Tl3VS4 (I-43m), electrons | r2SCAN + spin-orbit coupling | Seebeck coefficient at 900 K and a carrier concentration of 1e+18 cm⁻³ -823 μV/K | Seebeck coefficient at 900 K and a carrier concentration of 1e+19 cm⁻³ -624 μV/K | Seebeck coefficient at 900 K and a carrier concentration of 1e+20 cm⁻³ -426 μV/K | Seebeck coefficient at 900 K and a carrier concentration of 1e+21 cm⁻³ -228 μV/K
GaAs0.75P0.25/AlP on GaAs0.375P0.625(001) | HSE06 + spin-orbit coupling | CBO (AlP − GaAs₀.₇₅P₀.₂₅) -0.620 eV | VBO (GaAs₀.₇₅P₀.₂₅ − AlP) 1.056 eV | computed band gap of GaAs₀.₇₅P₀.₂₅ 1.714 eV | computed band gap of AlP 2.150 eV
intermetallic ScZr (C2/m) | r2SCAN meta-GGA | absolute value of the nuclear quadrupole coupling constant of zirconium 23.0 MHz | Zr NQR frequency ν_NQR (highest line) 6.39 MHz
57Al₂O₃·43Bi₂O₃ glass | r2SCAN+rVV10 (remark: a learned potential made the glass) | density 6.142 g/cm^3 | elastic modulus 83.505 GPa | mean cationic coordination number ⟨CN⟩ 4.729 | mean bond length 2.040 angstrom | E_form -2.403 eV per atom
yttrium zinc arsenide (YZn₃As₃) (P6₃/mmc) | r2SCAN meta-GGA | DOS effective mass md* of the conduction band 1.8 mₑ | effective density of states in the conduction band at 300 K 6.3e+19 per cm³ | energy difference between the first and second conduction bands 0.00 eV | hole effective mass 0.39 mₑ | density-of-states mass md* for holes 0.65 mₑ | Nv at 300 K 1.3e+19 per cm³
strontium copper manganese nitride (SrCu₂MnN₂) (P4/nmm), elements: metals | r2SCAN meta-GGA | lowest E_f (antisite pair) 2.15 eV
intermetallic HfMoMn₄Al₂ (P4/mmm) | r2SCAN meta-GGA | density 7.53 g/cm^3 | energy above the convex hull of competing phases 84 meV per atom | cohesive energy 4.18 eV per atom | DOS(EF) 0.68 per eV per atom
intermetallic WCoPt (Imm2), [010] axis strained uniaxially by -1% | r2SCAN meta-GGA | density of states within about 0.2 eV of the Fermi energy 0.705 states/eV per atom | avg. Fermi velocity vF 4.294 10⁵ m/s | energy relative to the unstrained structure 0.847 meV per atom | uniaxial stress (tension positive) -2.047 GPa